Calculated properties

triclinic CsMnS$_{3}$ [P-1, no. 2] by r²SCAN+rVV10 (remark: without LO-TO splitting) -> highest-frequency Γ mode without LO–TO splitting 457 cm⁻¹
monoclinic SnAs$_{2}$O$_{7}$ [P2$_{1}$/c, no. 14] by DFT-r2SCAN -> rigidity modulus 35.4 GPa, elastic modulus (E) 80.6 GPa, Poisson's ratio ν 0.14, crystallographic density D$_{x}$ 4.51 g/cm3, bulk modulus −V(∂P/∂V) 36.9 GPa, elastic anisotropy index Aᵁ 0.51
monoclinic Zr$_{3}$Sn$_{2}$Se$_{8}$ [C2/m, no. 12], substitutional Al on the Zr site (AlZr), crystallographic site 2a located at 0, 0, 0 by DFT-HSE06 -> acceptor level (0/1-) above E$_{v}$ 0.00 eV, acceptor level (0/1-) below E$_{c}$ 0.90 eV
monoclinic Tl$_{2}$Cu$_{2}$ThTe$_{4}$ [C2/m, no. 12] by r²SCAN+rVV10 -> electron band mass 0.58 m0
amorphous 66.7In$_{2}$O$_{3}$–33.3WO$_{3}$ (mol%) by r²SCAN+rVV10 (remark: a learned potential made the glass; this method failed its lab check; its conductivities tend to be low) -> AF thermal conductivity at 100 K 0.387 W m⁻¹ K⁻¹, AF thermal conductivity at 150 K 0.495 W m⁻¹ K⁻¹, AF thermal conductivity at 200 K 0.569 W m⁻¹ K⁻¹, AF thermal conductivity at 250 K 0.619 W m⁻¹ K⁻¹, AF thermal conductivity at 400 K 0.698 W m⁻¹ K⁻¹, AF thermal conductivity at 500 K 0.722 W m⁻¹ K⁻¹
monoclinic Cs$_{3}$Rb$_{2}$Br$_{5}$ [C2/m, no. 12] by r²SCAN+rVV10 -> number of 5p electrons per cesium atom in filled states 6.0, occupied Cs 5p band center relative to the valence band maximum -6.25 eV, number of 4p electrons per rubidium atom in filled states 6.0, occupied Rb 4p band center relative to the valence band maximum -8.74 eV, number of 4p electrons per bromine atom in filled states 5.8, occupied Br 4p band center relative to the valence band maximum -0.31 eV
Ca2Ag3Sn2 [C2/m] by DFT-r2SCAN -> second-order elastic constant C$_{46}$ 0.6 GPa
tetragonal InGaAlBN$_{4}$ [I-4, no. 82] by DFT-PBEsol -> frequency of the lowest Γ-point optical mode (negative values denote imaginary frequencies) 188.9 cm⁻¹, relative permittivity ε$_{r}$ (electronic contribution, averaged over directions) 6.153, polarization-averaged long-wavelength refractive index 2.481, n$_{e}$ − n$_{o}$ 0.038
orthorhombic TaNb$_{2}$Cr$_{2}$Mo [Cmmm, no. 65], -2.4% equibiaxial strain in (010) by DFT-r2SCAN -> a 3.094 angstrom, b lattice parameter 4.670 angstrom, lattice parameter c 12.49 angstrom, crystallographic density D$_{x}$ 10.43 g/cm3, average nearest-neighbor distance ⟨d$_{NN}$⟩ 2.560 angstrom, shortest center-to-vertex distance in the Ta coordination polyhedron 2.546 angstrom
1T-RhTe$_{2}$ by DFT-r2SCAN -> crystallographic density D$_{x}$ 8.02 g/cm3, formation energy ΔE$_{cp}$ relative to the most competing phases 35 meV per atom, E$_{coh}$ 3.76 eV/atom, electronic density of states at the Fermi level N(E$_{F}$) 0.54 per eV per atom [experiment: density 8.26 g/cm³ (X-ray density)]
YGa3Al2 [P-3m1], (10-10) surface, 7.8 Å film by MS0 -> electron work function 4.33 eV
monoclinic Y$_{2}$BrCl$_{2}$ [C2/m, no. 12] by DFT-HSE06 -> theoretical bandgap energy 1.20 eV
Cu3Mg(OH)6Cl2 [P-3m1] by HSEsol -> magnetic moment per atom 0.17 μB per atom
trigonal Y$_{6}$MgSi$_{2}$S$_{14}$ [P3, no. 143] by DFT-r2SCAN -> position of the strongest Raman peak 403 cm⁻¹, percentage contribution of the strongest mode to the total integrated Raman intensity 28, Raman scattering efficiency S of the strongest mode 360 ×10⁻⁹ per cm per sr, Raman scattering efficiency integrated over the whole spectrum 1300 ×10⁻⁹ per cm per sr, mean ε$_{∞}$ 6.39
Zr$_{78}$Nb$_{22}$ metallic glass by DFT-r2SCAN (remark: a learned potential made the glass; this method failed its lab check) -> total thermal conductivity (T = 600 K) 11.7 W m⁻¹ K⁻¹
monoclinic La$_{2}$O$_{2}$(CO$_{3}$) [C2/c, no. 15] by DFT-r2SCAN -> minimum C–O interatomic distance 1.28 angstrom, minimum La–O interatomic distance 2.39 angstrom
hexagonal BaAuCu [P-6m2, no. 187] by PET-OMat-S (machine-learned potential) -> frequency of the lowest Γ-point optical mode (negative values denote imaginary frequencies) 76.73 cm⁻¹
monoclinic C$_{14}$H$_{8}$Br$_{2}$S$_{2}$ [C2/c, no. 15] by r²SCAN+rVV10 -> energy offset between the first and second valence bands 0.03 eV
rhombohedral Ba$_{2}$SrZn$_{2}$Ga$_{2}$ [R-3m, no. 166] by r²SCAN+rVV10 -> rigidity modulus 8.9 GPa, elastic modulus (E) 23.0 GPa, Poisson's ratio ν 0.29, crystallographic density D$_{x}$ 4.67 g/cm3, bulk modulus −V(∂P/∂V) 14.7 GPa, elastic anisotropy index Aᵁ 7.4
tetragonal TiAl$_{3}$(101)/layered LiNbO$_{2}$(0001) interface by r²SCAN+rVV10 -> minimum distance across the interface d$_{min}$ 2.80 angstrom, interfacial dipole shift 2.90 eV
tetragonal Y$_{3}$NbRu$_{4}$ [P4/mmm, no. 123], neutral antisite Ru on the Nb sublattice (RuNb), supercell size: 32 atoms, reference: pure elements by SevenNet-l3i5 (machine-learned potential) -> ΔE$_{f}$ 1.54 eV
monoclinic Zn$_{2}$MnTe$_{3}$ [Cc, no. 9] by r²SCAN+rVV10 -> theoretical bandgap energy 1.93 eV
rhombohedral KIrS$_{2}$ [R3m, no. 160], ε_[0001] = +3%, uniaxial by PET-OMAD-S+D3(BJ) (machine-learned potential) -> frequency of the lowest Γ-point optical mode (negative values denote imaginary frequencies) 109.2 cm⁻¹
tetragonal Ga$_{2}$SiTe [P-4m2, no. 115], temperature: 600, bands: hse06, carriers: electrons, doping: 19 by strained cells' stresses (r²SCAN) -> longitudinal elastic modulus (AMSET input) 106 GPa
monoclinic Hf$_{2}$Ni$_{2}$SnGe [Pm, no. 6] by DFT-r2SCAN -> mean Hf Bader volume 14.5 Å^3, mean Ni Bader volume 16.3 Å^3, mean Sn Bader volume 23.2 Å^3, mean Ge Bader volume 20.7 Å^3
a-Hf$_{16.67}$Si$_{16.67}$O$_{66.67}$, substitutional Mn on the Si site (MnSi), mean across sites by DFT-HSE06 (remark: this method missed its lab check; a learned potential made the glass; often inside a band) -> vertical (Franck–Condon) 0 → +1 transition level above the VBM -0.11 eV, vertical transition level (0 → +1), depth below the conduction band minimum 6.03 eV
monoclinic Au$_{3}$Ge$_{2}$Sb$_{2}$ [C2/m, no. 12] by DFT-r2SCAN -> worst-axis ρ$_{0λ}$ 24.7 ×10⁻¹⁶ Ω m²
triclinic BaSrYNbO$_{6}$ [P-1, no. 2], negative charge carriers (e⁻) by HSE06 with spin–orbit coupling -> 900 K Seebeck coefficient when doped to 1e+18 carriers per cubic centimeter -761 μV K⁻¹, 900 K Seebeck coefficient when doped to 1e+19 carriers per cubic centimeter -563 μV K⁻¹, 900 K Seebeck coefficient when doped to 1e+20 carriers per cubic centimeter -366 μV K⁻¹, 900 K Seebeck coefficient when doped to 1e+21 carriers per cubic centimeter -177 μV K⁻¹
Rb2TeO4 [Ama2] by DFT-HSE06 -> theoretical minimum vertical gap between the valence and conduction bands 4.71 eV, theoretical band gap with SOC 4.70 eV, theoretical direct band gap with SOC 4.71 eV
tetragonal Y$_{2}$Co$_{4}$GaGe$_{3}$ [P-4m2, no. 115] by DFT-r2SCAN -> logarithmic volume derivative of the magnetic moment 5.08, bulk modulus −V(∂P/∂V) 114 GPa
GaAl3O6 [P-1], Cl on O's site, site 2i at 0.12 0.83 0.67, in the growth that favours it most by r²SCAN with HSE06 band edges (remark: further charges may be stable) -> ΔH$_{f}$ (E$_{F}$ = E$_{VBM}$ + E$_{g}$/2) 1.72 eV
tetragonal Fe$_{4}$Rh$_{4}$Pt$_{5}$ [I4/m, no. 87] by DFT-r2SCAN -> electric field gradient V$_{zz}$ at Fe -2.41 ×10²¹ V/m², quadrupole asymmetry parameter for iron 0.32, electric field gradient V$_{zz}$ at Rh -1.84 ×10²¹ V/m², quadrupole asymmetry parameter for rhodium 0.94